{"compound": "hexagonal MoP", "method": "DFT-r2SCAN", "reflectance (450 nm) [%]": 49, "reflectance (550 nm) [%]": 47, "reflectance (633 nm) [%]": 46, "reflectance (650 nm) [%]": 45}
{"compound": "Ag2IrO5 (silver iridium oxide)", "space_group": "#15", "method": "DFT-r2SCAN", "reflectance (450 nm) [%]": 39, "reflectance (550 nm) [%]": 55, "reflectance (633 nm) [%]": 59, "reflectance (650 nm) [%]": 60}
{"compound": "ScAuGa2 intermetallic", "space_group": "#123", "method": "DFT-r2SCAN", "reflectance (450 nm) [%]": 64, "reflectance (550 nm) [%]": 59, "reflectance (633 nm) [%]": 57, "reflectance (650 nm) [%]": 57}
{"compound": "Pd6In2B (palladium indium boride)", "space_group": "#225", "method": "DFT-r2SCAN", "reflectance (450 nm) [%]": 53, "reflectance (550 nm) [%]": 63, "reflectance (633 nm) [%]": 68, "reflectance (650 nm) [%]": 68}
{"compound": "Ca2Rh3Al", "space_group": "R-3m", "method": "DFT-r2SCAN", "reflectance (450 nm) [%]": 56, "reflectance (550 nm) [%]": 62, "reflectance (633 nm) [%]": 62, "reflectance (650 nm) [%]": 61}
{"compound": "ordered CaGa0.25Al0.75", "space_group": "#25", "method": "DFT-r2SCAN", "reflectance (450 nm) [%]": 54, "reflectance (550 nm) [%]": 56, "reflectance (633 nm) [%]": 62, "reflectance (650 nm) [%]": 63}
{"compound": "La2AuZn3Ge4", "space_group": "P-4m2", "method": "DFT-r2SCAN", "reflectance (450 nm) [%]": 59, "reflectance (550 nm) [%]": 57, "reflectance (633 nm) [%]": 59, "reflectance (650 nm) [%]": 59}
{"compound": "La2MgRh3Ga4 intermetallic", "space_group": "#115", "method": "DFT-r2SCAN", "reflectance (450 nm) [%]": 55, "reflectance (550 nm) [%]": 57, "reflectance (633 nm) [%]": 55, "reflectance (650 nm) [%]": 57}
{"compound": "Rb3Hg4F12 (rubidium mercury fluoride)", "space_group": "#204", "method": "DFT-r2SCAN", "reflectance (450 nm) [%]": 4, "reflectance (550 nm) [%]": 3, "reflectance (633 nm) [%]": 2, "reflectance (650 nm) [%]": 1}
{"compound": "Sr3Ni3Si7 (strontium nickel silicide)", "space_group": "#38", "method": "DFT-r2SCAN", "reflectance (450 nm) [%]": 44, "reflectance (550 nm) [%]": 43, "reflectance (633 nm) [%]": 47, "reflectance (650 nm) [%]": 48}
{"compound": "Y2Ni3CuAs4 (yttrium nickel copper arsenide)", "space_group": "#115", "method": "DFT-r2SCAN", "reflectance (450 nm) [%]": 49, "reflectance (550 nm) [%]": 51, "reflectance (633 nm) [%]": 50, "reflectance (650 nm) [%]": 50}
{"compound": "Eu2IrGa3 intermetallic", "space_group": "#194", "method": "DFT-r2SCAN", "reflectance (450 nm) [%]": 45, "reflectance (550 nm) [%]": 49, "reflectance (633 nm) [%]": 49, "reflectance (650 nm) [%]": 50}
{"compound": "MgHfZn3 intermetallic", "space_group": "#63", "method": "DFT-r2SCAN", "reflectance (450 nm) [%]": 60, "reflectance (550 nm) [%]": 56, "reflectance (633 nm) [%]": 60, "reflectance (650 nm) [%]": 60}
{"compound": "TiV2Pt intermetallic", "space_group": "#131", "method": "DFT-r2SCAN", "reflectance (450 nm) [%]": 61, "reflectance (550 nm) [%]": 65, "reflectance (633 nm) [%]": 67, "reflectance (650 nm) [%]": 68}
{"compound": "Sc2Co3Ru intermetallic", "space_group": "#166", "method": "DFT-r2SCAN", "reflectance (450 nm) [%]": 61, "reflectance (550 nm) [%]": 60, "reflectance (633 nm) [%]": 59, "reflectance (650 nm) [%]": 60}
{"compound": "TaNb2Ru intermetallic", "space_group": "#123", "method": "DFT-r2SCAN", "reflectance (450 nm) [%]": 56, "reflectance (550 nm) [%]": 58, "reflectance (633 nm) [%]": 60, "reflectance (650 nm) [%]": 61}
{"compound": "Mg6Pd5In intermetallic", "space_group": "#71", "method": "DFT-r2SCAN", "reflectance (450 nm) [%]": 56, "reflectance (550 nm) [%]": 63, "reflectance (633 nm) [%]": 75, "reflectance (650 nm) [%]": 78}
{"compound": "Ti6PtGa intermetallic", "space_group": "#200", "method": "DFT-r2SCAN", "reflectance (450 nm) [%]": 51, "reflectance (550 nm) [%]": 60, "reflectance (633 nm) [%]": 70, "reflectance (650 nm) [%]": 72}
{"compound": "La4SnSbS2", "space_group": "P2/m", "method": "r²SCAN+rVV10", "reflectance (450 nm) [%]": 33, "reflectance (550 nm) [%]": 32, "reflectance (633 nm) [%]": 33, "reflectance (650 nm) [%]": 33}
{"compound": "TiTa2W", "space_group": "Fm-3m", "method": "DFT-r2SCAN", "reflectance (450 nm) [%]": 45, "reflectance (550 nm) [%]": 42, "reflectance (633 nm) [%]": 47, "reflectance (650 nm) [%]": 49}
{"compound": "Zr8Ga4CN3", "space_group": "#164", "method": "DFT-r2SCAN", "reflectance (450 nm) [%]": 54, "reflectance (550 nm) [%]": 54, "reflectance (633 nm) [%]": 52, "reflectance (650 nm) [%]": 52}
{"compound": "NbPdSi", "space_group": "P21/m", "method": "DFT-r2SCAN", "reflectance (450 nm) [%]": 53, "reflectance (550 nm) [%]": 52, "reflectance (633 nm) [%]": 53, "reflectance (650 nm) [%]": 53}
{"compound": "Zr5Ta", "space_group": "Cm", "method": "DFT-r2SCAN", "reflectance (450 nm) [%]": 53, "reflectance (550 nm) [%]": 54, "reflectance (633 nm) [%]": 57, "reflectance (650 nm) [%]": 57}
{"compound": "Sr3Ir4In4 intermetallic", "space_group": "#217", "method": "DFT-r2SCAN", "reflectance (450 nm) [%]": 33, "reflectance (550 nm) [%]": 52, "reflectance (633 nm) [%]": 54, "reflectance (650 nm) [%]": 53}